Simulation summary

Q: What does r2SCAN+rVV10 give for Cu$_3$SiTe$_4$ (No. 121)?
A: The computed band gap is 0.0 eV.

Task: estimate the DD-RSH-CAM result for Ga$_2$SSe$_2$ (No. 44).
Answer: computed band gap 2.7 eV